Simulation summary

compound, symmetry, system, method, no-phonon line energy for electron trapping by the defect in charge state +1 [eV], "dFC (electron capture, initial charge state +1) [eV]", average phonon energy for electron capture in charge state +1 [meV], "S (Huang–Rhys, lower bound) for e⁻ capture at q = +1", classical electron capture barrier for charge state +1 [eV], vertical emission energy for radiative electron capture by the +1 state [eV]
Sr2CaP2, Ibam, Eu on Ca's site, r2SCAN+rVV10 with HSE06 band edges, 1.58, 0.24, 32, 7.5, 1.86, 1.34